Computed values

VWB2 (Amm2) by r²SCAN => incompressibility 327 GPa